{"compound": "ordered Cs0.25Rb0.75F", "space_group": "Pm-3m", "method": "GGA-PBE", "net magnetic moment μ [Bohr magnetons per atom]": 0.00}
{"compound": "Ta2WRu", "space_group": "Fm-3m", "method": "r²SCAN", "net magnetic moment μ [Bohr magnetons per atom]": 0.00}